Fe3Ru [Imm2] by PBEsol → volume of the unit cell 86.35 Å³, number of formula units Z 2
OsIr2ZnGa2Ge2 [Pnn2] by r2SCAN → volume of the unit cell 482.9 Å³, number of atoms in the cell 32
PdCr2O6 [Pnnm] by r2SCAN+U → volume of the unit cell 185.2 Å³, number of atoms in the cell 18
K2Hg2TeO6 [C2/m] by r2SCAN → volume of the unit cell (Z = 2) 362.3 Å³
UOsGa5 [P4/mmm] by LDA → volume of the unit cell 120.3 Å³, number of atoms in the cell 7
EuY2Pt3Ge3 [Imm2] by PBE+U → volume of the unit cell 729.7 Å³, number of atoms in the cell 36
CsRbIn2Br3F3 [R3m] by PET-MAD-S 1.6 (machine-learned potential) → volume of the unit cell (hexagonal axes, 30 atoms) 841.5 Å³
Pd3Au [R-3m] by HSE06 → volume of the unit cell (hexagonal axes, Z = 3) 186.8 Å³, volume per atom 15.56 Å³